Cu5PS4Cl2 [Amm2] by MACE-MPA-0 (machine-learned potential) -> conventional cell volume (24 atoms) 416.2 Å³
Ni₂PtSi [I4/mcm, no. 140] by r2SCAN meta-GGA -> unit-cell volume (Z = 4) 191.2 Å³
HfNbO₄ [P4̄m2, no. 115] by RPBE -> unit cell volume 68.06 Å³, number of formula units Z 1, volume per atom 11.34 Å³
Pb₅C₃Ge₂ [R3m, no. 160] by DFT (PBE) -> cell volume V (hexagonal axes) 720.7 Å³, number of formula units Z 3
Cu₃AlP₂ [R3m, no. 160] by r2SCAN+rVV10 -> volume of the unit cell (hexagonal axes) 1107 Å³, number of formula units Z 12
Sr₂CoGa₃ [P6₃/mmc, no. 194] by r2SCAN meta-GGA -> cell volume 261.2 Å³, number of atoms in the cell 12
P₂Se [P2₁/m, no. 11] by r2SCAN+D3(BJ) -> unit cell volume (6 atoms) 126.0 Å³, volume per atom 20.99 Å³
Ba₆SSe₃Te₂ [C2/m, no. 12] by DFT (PBEsol) -> cell volume (24 atoms) 881.8 Å³
CuSiP2 [I-42d] by optB88-vdW -> unit cell volume 297.4 Å³, number of formula units Z 4, volume per atom 18.59 Å³
TiCu₂Ge [P4/mmm, no. 123] by r2SCAN meta-GGA -> cell volume 54.38 Å³, number of formula units Z 1, volume per atom 13.60 Å³
Na₂AlI₃ [Immm, no. 71] by OFR2 -> cell volume V (Z = 2) 399.5 Å³, volume per atom 33.29 Å³
V₆Ga₂C [Immm, no. 71] by HSE06 hybrid DFT -> unit cell volume 226.1 Å³, number of formula units Z 2
Ti₂MnNi₂CoAl₂ [P4̄m2, no. 115] by HSE06 hybrid DFT -> conventional cell volume (Z = 1) 98.03 Å³, volume per atom 12.25 Å³
Ni3ZnAl2 [P4/mmm] by DFT (PBEsol) -> unit-cell volume (6 atoms) 69.85 Å³
InGa₂N₃ [I4̄m2, no. 119] by DFT (PBEsol) -> cell volume V 151.9 Å³, number of atoms in the cell 12
La₂ZrO₅ [Pnma, no. 62] by r2SCAN meta-GGA -> unit cell volume 501.4 Å³, number of formula units Z 4
D03 Fe3Co [Fm-3m] by r2SCAN meta-GGA -> cell volume 183.3 Å³, number of formula units Z 4
Ta₂W₂Cu [I4/mmm, no. 139] by r2SCAN meta-GGA -> unit cell volume 159.3 Å³, number of formula units Z 2
AlGaTeSe4 [I-4] by PET-OMAD-S (machine-learned potential) -> unit cell volume 351.0 Å³, number of formula units Z 2
TiMn2 [I4/mmm] by MS-B86bl -> cell volume (Z = 2) 72.98 Å³
YNbO4 [P21] by MACE-MPA-0 (machine-learned potential) -> cell volume V 150.4 Å³, number of formula units Z 2, volume per atom 12.53 Å³
MnFe2PdNi2 [P4mm] by HSE06 hybrid DFT (remark: doubtful: it relaxed to a cell whose proportions differ from the given one's by over 8%) -> unit cell volume 80.09 Å³, number of atoms in the cell 6
ZnLaLuSiO₆ [R3, no. 146] by r2SCAN meta-GGA -> cell volume V (hexagonal axes) 326.5 Å³, number of formula units Z 3, volume per atom 10.88 Å³
Ni₃SeO₆ [R3, no. 146] by DFT (PBEsol) (remark: not the ground state) -> volume of the conventional unit cell (hexagonal axes, Z = 3) 287.4 Å³